First-principles data

orthorhombic GaFeMn(013) (Pnma, #62) was studied in r2SCAN, where its surface formation energy equals 1.82 J/m^2.